Computed values

Sr2AmTaO6 (P21/c) by DFT (r2SCAN) → cell volume V 292.8 Å³, number of formula units Z 2
Bi₂InNbO₇ (Pmna, no. 53) by hybrid DFT (HSE06) → volume of the unit cell (Z = 4) 611.2 Å³
HfNbCGa (P63mc) by MACE-MPA-0 (machine-learned potential) → unit cell volume (8 atoms) 124.9 Å³, volume per atom 15.61 Å³
VMnCoCu (Pmmm, no. 47) by DFT-PBEsol (remark: doubtful) → volume of the conventional unit cell (4 atoms) 44.84 Å³